r²SCAN run on HfGeO4 (space group I41/amd, tetragonal) finished: electron effective mass = 0.49 m_e